DFT results

PBEsol run on cubic TiS2 finished: unit cell volume = 890.0 Å³, number of atoms in the cell = 48, volume per atom = 18.54 Å³
GFN1-xTB (tight binding) run on ordered InP0.6As0.4 (R3m, No. 160) finished: volume of the conventional unit cell (hexagonal axes) = 813.6 Å³, number of atoms in the cell = 30
MACE-MPA-0 (machine-learned potential) run on Mo3NP (Cmcm, No. 63) finished: unit cell volume = 249.4 Å³, number of formula units Z = 4
rev-vdW-DF2 run on Sn2Ge2SSe3 (Pm, No. 6) finished: cell volume V (8 atoms) = 199.4 Å³
optB86b-vdW run on TaS2 (P63mc, No. 186) finished: conventional cell volume = 116.8 Å³, number of atoms in the cell = 6
LAK run on Li3NiCoMnO6 (C2, No. 5) finished: cell volume V = 206.4 Å³, number of formula units Z = 2, volume per atom = 8.600 Å³
SevenNet-l3i5 (machine-learned potential) run on MgCdZn2O4 (P1, No. 1) finished: cell volume V (8 atoms) = 107.4 Å³, volume per atom = 13.42 Å³
HSE06 run on Ti4ZnCoN2 (Amm2, No. 38) finished: unit cell volume (Z = 2) = 189.6 Å³
r2SCAN+U run on MnWO4 (Cmcm, No. 63) finished: unit cell volume (Z = 4) = 344.2 Å³
PBEsol run on Mg3PdCo8 (P-4m2, No. 115) finished: volume of the unit cell (12 atoms) = 150.4 Å³
HISS run on ZrFeP (Pnma) finished: cell volume (Z = 4) = 161.6 Å³
MACE-MPA-0+D3(BJ) (machine-learned potential) run on Ca3Ga3Si2SbO14 (P321, No. 150) finished: volume of the unit cell = 286.6 Å³, number of formula units Z = 1, volume per atom = 12.46 Å³